Computed values

formula & space group & system & functional & remark & result \\
\hline
beta-Ga2O3 & C2/m & Be on Ga's site next to C on O's site & HSE06 & - & metastable (4+/3+) level relative to the valence band maximum 1.45 eV; metastable (4+/3+) level's depth below the conduction band minimum 2.73 eV; metastable (3+/2+) level relative to the valence band maximum 3.34 eV; metastable (3+/2+) level's depth below the conduction band minimum 0.84 eV; metastable (2+/+) level relative to the valence band maximum 2.54 eV; metastable (2+/+) level's depth below the conduction band minimum 1.64 eV \\
monoclinic hafnium oxide & P2₁/c, No. 14 & N interstitial defect adjacent to Ta replacing Hf & r2SCAN & Ta_Hf–N_i can rearrange into a lower defect & metastable (2+/+) level relative to the valence band maximum 1.43 eV; metastable (+/0) level relative to the valence band maximum 1.39 eV; metastable (0/−) level relative to the valence band maximum 3.19 eV \\